r²SCAN+rVV10 gives HfMn2O6 [P-31m] (remark: not the ground state) a magnetic moment of 0.67 Bohr magnetons per atom.
r²SCAN+U predicts that rhombohedral RbNi(SO₃)₂ [R3̄] has a magnetic moment of 0.10 Bohr magnetons per atom.
r²SCAN+U predicts that LaMn3Ga4O12 [Im-3] has a magnetic moment of 0.00 Bohr magnetons per atom.
r2SCAN gives Cu2CoSnSe4 [I-4] a magnetic moment of 0.00 Bohr magnetons per atom.